DFT results

Calculations on SO2 (Aea2) with r²SCAN+D4 yield a cell volume (12 atoms) of 203.2 Å³. With PET-OMat-S (machine-learned potential), we obtain for In2GaAs3 (P6_3mc) a cell volume (12 atoms) of 333.0 Å³. With r²SCAN+rVV10, we obtain for Y3BiS6 (R-3) a cell volume (hexagonal axes) of 1566 Å³, a number of atoms in the cell of 60 and a volume per atom of 26.10 Å³. Calculations on CsVBr6 (F-43m) with r²SCAN yield a cell volume (Z = 4) of 1197 Å³.